With PET-OMat-S (machine-learned potential), we obtain for orthorhombic Ti-Mo-Cu compound TiMoCu2 in Pmmm a bulk modulus B of 158 GPa.
Calculations on cubic Pd-Cu-Al compound PdCuAl2 in Fm-3m with r2SCAN, from the Fermi surface yield a mean plasma frequency of 7.64 eV.
With DFT (LDA), we obtain for rhombohedral calcium nitride hydride in R-3m a formation energy from the elements of -1.1 eV/atom.
With DFT (r2SCAN), we obtain for triclinic K3FeTe2O9 in P-1 a crystal density of 4.22 g/cc, an E_hull (compound itself excluded from the hull) of -3 meV atom⁻¹ and an E_coh of 4.01 eV/atom.